First-principles data

1. KLiSi₁₀O₂₁ (space group P2/c): r2SCAN+rVV10 unit cell volume (66 atoms) 860.6 Å³
2. Ag₂MoTe₄O₁₂ (space group C2/c): r2SCAN unit cell volume 1131 Å³, number of formula units Z 4
3. CaLa₂InO (space group P4/mmm): PBEsol unit cell volume 121.8 Å³, number of formula units Z 1
4. Ba2MnWO6 (space group I4/mmm): CHGNet 0.3.0 (machine-learned potential) (remark: not the ground state) unit cell volume (20 atoms) 289.6 Å³
5. Mg₄Co (space group C2/c): EAM (force field) (remark: doubtful: it relaxed to a cell whose proportions differ from the given one's by over 8%) unit cell volume (20 atoms) 417.7 Å³, volume per atom 20.88 Å³
6. Pb₃Si₅ (space group R3m): MACE-MPA-0 (machine-learned potential) unit cell volume (hexagonal axes) 669.0 Å³, number of atoms in the cell 24, volume per atom 27.88 Å³
7. Ag₂Si₂O₅ (space group P2): SevenNet-0+D3(BJ) (machine-learned potential) unit cell volume (Z = 2) 263.0 Å³
8. Nb₃Rh (space group P4/mmm): r2SCAN unit cell volume (Z = 1) 67.12 Å³, volume per atom 16.78 Å³